DFT results

1. NbO6SrV (P2_1/c): PET-MAD, harmonic, at constant volume, on a structure that the potential relaxed and DFT didn't lattice specific heat Cv at 298 K (harmonic phonons, ML potential) 171.0 J/(mol K)
2. ScZn11 (I4_1/amd): DFT (r2SCAN) energy above the ground-state hull 21 meV per atom, cohesive energy 1.84 eV atom⁻¹, N(EF) 0.22 per eV per atom, γ_band 6.2 mJ/(mol K²), crystal density 7.11 g/cm³
3. TiTaMoRu (P4mm): DFT (r2SCAN) energy above the ground-state hull 91 meV per atom, cohesive energy 6.57 eV atom⁻¹, N(EF) 0.76 per eV per atom, γ_band 7.16 mJ/(mol K²), crystal density 11.3 g/cm³, SOC-corrected formation energy -0.431 eV atom⁻¹
4. Sc5InN6 (Pmmm): DFT (r2SCAN) wavenumber of the lowest-lying optical phonon at the Brillouin zone centre (negative if imaginary) 112.9 1/cm, isotropically averaged linear thermal expansion coefficient (TEC) at 300 K 7.942 10⁻⁶/K, mode-averaged Grüneisen parameter at T = 300 K 1.810, constant-pressure heat capacity at 300 K 233.8 J/(mol K), entropy at 298.15 K 203.6 J/(mol K)
5. AsBa2GaSn (P2_1/m): r2SCAN+rVV10 heat capacity Cv at 50 K 67.5 J/(mol K), heat capacity Cv at 100 K 101.5 J/(mol K), heat capacity Cv at 200 K 117.5 J/(mol K), heat capacity Cv at 298 K 121.5 J/(mol K), heat capacity Cv at 600 K 124.0 J/(mol K), heat capacity Cv at 1000 K 124.5 J/(mol K)
6. La2TiPd3Sb4 (P-4m2): DFT (r2SCAN) energy above the ground-state hull 99 meV per atom, cohesive energy 4.40 eV atom⁻¹, N(EF) 0.38 per eV per atom, γ_band 8.9 mJ/(mol K²), crystal density 8.03 g/cm³, SOC-corrected formation energy -0.889 eV atom⁻¹
7. AuCa2Cu (P2_1/m): DFT (r2SCAN) energy above the ground-state hull 20 meV per atom, cohesive energy 3.36 eV atom⁻¹, N(EF) 0.55 per eV per atom, γ_band 5.24 mJ/(mol K²), crystal density 5.78 g/cm³, SOC-corrected formation energy -0.501 eV atom⁻¹
8. Co4Ga3Ge (R3): DFT (r2SCAN) energy above the ground-state hull 50 meV per atom, cohesive energy 4.03 eV atom⁻¹, N(EF) 0.77 per eV per atom, γ_band 14.48 mJ/(mol K²), crystal density 8.82 g/cm³
9. coesite (SiO2) (C2/c): DFT (r2SCAN) vibrational contribution to the entropy at 50 K 1.8 J/(mol K), vibrational contribution to the entropy at 100 K 8.4 J/(mol K), vibrational contribution to the entropy at 200 K 24.6 J/(mol K), vibrational contribution to the entropy at 298 K 39.6 J/(mol K), vibrational contribution to the entropy at 600 K 77.1 J/(mol K), vibrational contribution to the entropy at 1000 K 111.0 J/(mol K); vs lab value: standard entropy = 40.5 J/(mol K) (coesite, 298 K, assessed from calorimetry and phase equilibria)
10. CuNi4Sb (C2/m): DFT (r2SCAN) energy above the ground-state hull 81 meV per atom, cohesive energy 4.18 eV atom⁻¹, N(EF) 0.63 per eV per atom, γ_band 8.88 mJ/(mol K²), crystal density 9.65 g/cm³, SOC-corrected formation energy -0.002 eV atom⁻¹
11. Ba3Mn2ScO9 (P63/mmc): r2SCAN+U energy above the ground-state hull 4 meV per atom, N(EF) 0.38 per eV per atom, γ_band 13.3 mJ/(mol K²), crystal density 5.92 g/cm³
12. IKNiO6 (P312): DFT (r2SCAN) heat capacity Cv at 50 K 25.2 J/(mol K), heat capacity Cv at 100 K 62.1 J/(mol K), heat capacity Cv at 200 K 122.4 J/(mol K), heat capacity Cv at 298 K 161.1 J/(mol K), heat capacity Cv at 600 K 204.3 J/(mol K), heat capacity Cv at 1000 K 216.9 J/(mol K)